Simulation summary

As2O3 [P21] by r2SCAN+rVV10 → computed VBM–CBM gap 3.50 eV [measured: As2O3 (monoclinic, P21/c): band gap = 4.0 eV]
Ba3AgSbO6 [R-3c] by DFT (r2SCAN) → Froehlich coupling parameter of the electron polaron 2.00, Eb (electron polaron) 100 meV, electron effective mass including polaronic renormalisation 0.58 m₀, Fröhlich coupling constant α for holes 5.87, ⟨ħω_LO⟩ 49 meV
rhombohedral BaCdSbI [R-3m, #166] by r2SCAN+rVV10 shifted to the HSE06 gap → n(0) 2.81, electronic part of the relative permittivity (εel) 7.87, index of refraction at 589 nm 3.22, optical anisotropy Δn in the long-wavelength limit 0.251, birefringence (λ = 589 nm) 0.277, photon energy hν at the 1 per micron onset of direct absorption 1.32 eV
triclinic Mn3Cr2V(PO4)6 [P1, #1] by hybrid DFT (HSE06) → computed Eg^dir 1.44 eV
monoclinic BaS3O9 [C2, #5] by derived from DFT (r2SCAN) → starting DFT (r2SCAN) gap for G0W0 2.92 eV
Y2Rh2Ga [C2/c] by DFT (r2SCAN) → g(EF) 0.46 per eV per atom
monoclinic HfZrSe6 [Pm, #6] by r2SCAN+rVV10 shifted to the HSE06 gap → computed absorption onset relative to the band gap 0.60 eV, photon energy hν at the 10 per micron onset of direct absorption 2.15 eV, α_dir(589 nm) 8.4 per μm, ideal solar cell efficiency for a 0.5 μm thick absorber with direct absorption only 16.6 %
rhombohedral MgHfO3 [R3c, #161] by G0W0 with the Bethe-Salpeter equation (from r2SCAN) → computed optical energy gap from BSE on top of G0W0 7.00 eV, energy of the lowest-lying direct excitonic state at the G₀W₀+BSE level 7.02 eV, computed electron–hole binding energy counted in the optical gap E_opt 0.66 eV
monoclinic Na3In(PO4)2 [C2/m, #12], mobile electrons by HSE06 + SOC → peak τ-scaled power factor σS²/τ at 300 K 3.0 ×10¹⁰ W/(m K² s), peak τ-scaled power factor σS²/τ at 600 K 8.2 ×10¹⁰ W/(m K² s), peak τ-scaled power factor σS²/τ at 900 K 15 ×10¹⁰ W/(m K² s)
orthorhombic Cs2TeBr [Cmcm, #63] by r2SCAN+rVV10 → average volume per atom 50.7 Å³ per atom
tetragonal Pt2ZnIn [I4/mmm, #139] by r2SCAN+rVV10 → bulk elastic modulus 189 GPa
orthorhombic IrPSe [Pca21, #29], 193Ir nuclear gamma resonance (NGR) spectrum by DFT (r2SCAN) → isomer shift (IS) at the Ir site relative to Ir metal -0.04 mm/s
tetragonal BaTiN2 [P4/nmm, #129] by DFT (r2SCAN) (remark: without LO-TO splitting) → highest-frequency Γ mode without LO–TO splitting 798 1/cm
Ta2Se3 (10-1)/potassium telluride (110) by r2SCAN+rVV10 (remark: this method failed a lab check: work of separation) → ideal work of separation 0.399 J/m2
monoclinic Pu2Cl3F2 [C2/m, #12] by r2SCAN+U → modulus of the Pu atomic spin moment with SO coupling 4.65 μB, total spin moment M_spin with spin–orbit coupling (SOC) 10.72 μB per formula unit
monoclinic Sc3Ni7Si4 [C2/m, #12] by DFT (r2SCAN) → ε1 at 633 nm -1.6, imaginary dielectric function ε2(633 nm) 22
monoclinic Na2Pb3PuSe6 [C2/m, #12] by r2SCAN+rVV10 → effective electron mass at 13° to the [101] direction 3.2 m₀, electron mass parallel to the b-axis 7.6 m₀, effective electron mass at 13° to the [10−1] direction 23 m₀
rhombohedral TlPF6 [R-3m, #166], (0001) biaxial strain, ε = +0.8% by DFT (LDA) → elastic strain energy 0.248 meV/atom, ⟨σ∥⟩ (tension positive) 0.536 GPa
orthorhombic PtGeTe [Pbca, #61] by DFT (r2SCAN) → Pt 5d electron count per atom (filled states) 8.8, band center ε_5d − E_VBM of occupied Pt states -4.00 eV, Ge 4s electron count per atom (filled states) 1.5, band center ε_4s − E_VBM of occupied Ge states -8.61 eV, Ge 4p electron count per atom (filled states) 2.6, band center ε_4p − E_VBM of occupied Ge states -3.63 eV
film of Ba3SnO (110) on platinum dioxide (010) by r2SCAN+rVV10 with HSE06 band edges (remark: this method failed a lab check: a barrier's change between two metals on one substrate) → barrier height ΦBn 1.10 eV, barrier height ΦBp 1.01 eV
Sr2PdGa [R3m] by r2SCAN+rVV10 → bulk elastic modulus 23 GPa
CdZn2S3 [Cc], S on Cd's site by r2SCAN with HSE06 band edges → (2+/+) level relative to the valence band maximum 0.10 eV, (2+/+) level's depth below the conduction band minimum 2.72 eV, (+/0) level relative to the valence band maximum 0.79 eV, (+/0) level's depth below the conduction band minimum 2.03 eV, (0/-) level relative to the valence band maximum 1.84 eV, (0/-) level's depth below the conduction band minimum 0.97 eV
AgAl3As2Se2 [P-4m2], Se on As's site by hybrid DFT (HSE06) → (+/0) level relative to the valence band maximum 2.03 eV, (+/0) level's depth below the conduction band minimum 0.03 eV
hexagonal HfZrBiAs [P63mc, #186] by DFT (r2SCAN) → bare conduction-electron plasma energy Ep 2.37 eV, minimum Drude plasma frequency over polarization directions 2.14 eV, lowest plasmon energy 17.54 eV, opaque-surface solar absorptance α_sol 48 %, fraction of daylight transmitted by a 10-nm-thick film 27 %, hyperbolic spectral bandwidth Δ(ħω) 0.00 eV